Crystal; Space group; Theory; Piezoelectric d coefficient for hydrostatic loading [pC/N]; Lowest eigenvalue of the piezoelectric strain tensor d_3jk (field along polar axis 3) [pC/N]; Maximum shear-mode piezoelectric charge coefficient [pC/N]; Maximum thickness-shear electromechanical coupling coefficient k² [%]
SiTe; Cmc21; r2SCAN+rVV10; 9.1; -2.0; 21.8; 3.5